Calculated properties

When Cs3Na2NpCl9 (space group P-3m1) is calculated with r2SCAN+rVV10, the hull distance is 34 meV per atom, the cohesive energy is 3.71 eV/atom, the crystal density is 3.59 g/cc and the formation energy per atom including spin-orbit coupling is -2.288 eV/atom. When trigonal TlNpTiO6 (space group P312) is calculated with r²SCAN, the hull distance is 112 meV per atom, the cohesive energy is 5.66 eV/atom, the crystal density is 6.44 g/cc and the formation energy per atom including spin-orbit coupling is -2.550 eV/atom. When cubic Cs2PrNpO6 (space group Fm-3m) is calculated with r²SCAN (remark: 4f levels left out), the hull distance is 48 meV per atom and the crystal density is 6.89 g/cc. We ran r²SCAN on monoclinic Ti3SnO8 (space group P2) and found that its hull distance is 23 meV per atom, its cohesive energy is 6.28 eV/atom, its crystal density is 5.07 g/cc and its formation energy per atom including spin-orbit coupling is -2.937 eV/atom. When monoclinic Ba2NdMoO6 (space group C2/m) is calculated with r2SCAN+U (remark: 4f levels left out), the hull distance is 4 meV per atom, the crystal density is 6.47 g/cc and the total magnetic moment μ_tot excluding 4f electrons is 0.00 μB per formula unit. We ran r2SCAN+rVV10 on trigonal BaZnOTe (space group P3m1) and found that its hull distance is 48 meV per atom, its cohesive energy is 4.16 eV/atom, its crystal density is 5.71 g/cc and its formation energy per atom including spin-orbit coupling is -1.838 eV/atom. When trigonal Rb3Ce(BO3)2 (space group P-3m1) is calculated with r2SCAN+U, the hull distance is 0.0 meV per atom and the crystal density is 4.17 g/cc. When monoclinic Sr2HfCl8 (space group C2/m) is calculated with r2SCAN+rVV10, the hull distance is 41 meV per atom, the cohesive energy is 4.46 eV/atom, the crystal density is 3.38 g/cc and the formation energy per atom including spin-orbit coupling is -2.544 eV/atom. When orthorhombic K5NbO4Cl2 (space group Amm2) is calculated with r²SCAN, the hull distance is 49 meV per atom, the cohesive energy is 4.35 eV/atom and the crystal density is 2.53 g/cc. We ran r2SCAN+rVV10 on triclinic C32H36N2 (space group P-1) and found that its hull distance is 137 meV per atom, its cohesive energy is 4.90 eV/atom and its crystal density is 1.27 g/cc. We ran r2SCAN+rVV10 on monoclinic FrAg5Cl6 (space group C2/m) and found that its hull distance is 60 meV per atom, its crystal density is 5.44 g/cc and its formation energy per atom including spin-orbit coupling is -0.881 eV/atom. When Rb6ZnCl8 (space group R-3) is calculated with r2SCAN+rVV10, the hull distance is 66 meV per atom, the cohesive energy is 3.23 eV/atom and the crystal density is 3.11 g/cc. We ran r2SCAN+rVV10 on rhombohedral Pb2O3 (space group R-3) and found that its hull distance is 38 meV per atom, its cohesive energy is 4.06 eV/atom, its crystal density is 9.08 g/cc and its formation energy per atom including spin-orbit coupling is -1.010 eV/atom. When Pb2O3 (P21/c) is measured, the density is 10.05 g/cm³ (298 K) and the formation enthalpy is -1.019 eV/atom (298 K). We ran r²SCAN on rhombohedral CdPtF6 (space group R-3) and found that its hull distance is 0.0 meV per atom, its cohesive energy is 3.43 eV/atom, its crystal density is 6.34 g/cc and its formation energy per atom including spin-orbit coupling is -1.941 eV/atom. When it is measured, the density is 6.28 g/cm³ (LiSbF6 type, powder). We ran r2SCAN+rVV10 on orthorhombic Tl2IBr3 (space group Ibam) and found that its hull distance is 63 meV per atom, its cohesive energy is 2.39 eV/atom, its crystal density is 5.54 g/cc and its formation energy per atom including spin-orbit coupling is -0.568 eV/atom. We ran r2SCAN+U on MnOF (space group R-3m) and found that its hull distance is 235 meV per atom and its crystal density is 4.91 g/cc. We ran r2SCAN+rVV10 on K3UTe4 (space group P2/c) and found that its hull distance is 28 meV per atom, its cohesive energy is 3.50 eV/atom, its crystal density is 4.67 g/cc and its formation energy per atom including spin-orbit coupling is -1.160 eV/atom. When rhombohedral PuH2Br (space group R-3m) is calculated with r2SCAN+rVV10, the hull distance is 0.0 meV per atom, the cohesive energy is 3.54 eV/atom, the crystal density is 8.17 g/cc and the formation energy per atom including spin-orbit coupling is -1.039 eV/atom. We ran r²SCAN on trigonal K3LiZn2F8 (space group P-3m1) and found that its hull distance is 95 meV per atom, its cohesive energy is 3.82 eV/atom and its crystal density is 3.25 g/cc. We ran r2SCAN+U on CeIn2GaI6 (space group R3) and found that its hull distance is 64 meV per atom and its crystal density is 4.34 g/cc. When hexagonal Sr3ReH7 (space group P63/mmc) is calculated with r²SCAN, the hull distance is 44 meV per atom, the cohesive energy is 3.18 eV/atom, the crystal density is 4.47 g/cc and the formation energy per atom including spin-orbit coupling is -0.510 eV/atom. We ran r2SCAN+U on monoclinic Li2Ni3RhO8 (space group C2/m) and found that its hull distance is 16 meV per atom and its crystal density is 5.11 g/cc. When triclinic C30H34N8O8 (space group P-1) is calculated with r2SCAN+rVV10, the hull distance is 207 meV per atom, the cohesive energy is 4.89 eV/atom and the crystal density is 1.47 g/cc. When monoclinic Sr2CaPuO6 (space group P21/c) is calculated with r2SCAN+U, the hull distance is 0.0 meV per atom and the crystal density is 6.14 g/cc. When Tl3Sc3US8 (space group R-3m) is calculated with r2SCAN+rVV10, the hull distance is 28 meV per atom, the cohesive energy is 4.97 eV/atom, the crystal density is 5.51 g/cc and the formation energy per atom including spin-orbit coupling is -1.587 eV/atom. We ran r²SCAN on monoclinic TlFeVS3 (space group P21/m) and found that its hull distance is 14 meV per atom, its cohesive energy is 4.22 eV/atom, its crystal density is 5.37 g/cc and its formation energy per atom including spin-orbit coupling is -0.810 eV/atom. When C14H18Cl2N2O2Ti (space group Cc) is calculated with r2SCAN+rVV10, the hull distance is 195 meV per atom, the cohesive energy is 4.80 eV/atom and the crystal density is 1.51 g/cc. When rhombohedral MgHfO3 (space group R-3) is calculated with r²SCAN, the hull distance is 56 meV per atom, the cohesive energy is 6.73 eV/atom, the crystal density is 7.27 g/cc and the formation energy per atom including spin-orbit coupling is -3.413 eV/atom. We ran r²SCAN on rhombohedral MgTiF6 (space group R-3) and found that its hull distance is 0.0 meV per atom, its cohesive energy is 5.22 eV/atom and its crystal density is 2.92 g/cc. When trigonal InCrSnCl6 (space group P312) is calculated with r2SCAN+U+rVV10, the hull distance is 87 meV per atom, the crystal density is 3.20 g/cc and the formation energy per atom including spin-orbit coupling is -1.158 eV/atom. When triclinic Au2InAsSe4 (space group P1) is calculated with r2SCAN+rVV10, the hull distance is 122 meV per atom, the cohesive energy is 3.18 eV/atom, the crystal density is 7.37 g/cc and the formation energy per atom including spin-orbit coupling is -0.148 eV/atom. When monoclinic HfS2Cl2 (space group C2/m) is calculated with r2SCAN+rVV10, the hull distance is 12 meV per atom, the cohesive energy is 4.72 eV/atom, the crystal density is 4.54 g/cc and the formation energy per atom including spin-orbit coupling is -1.626 eV/atom.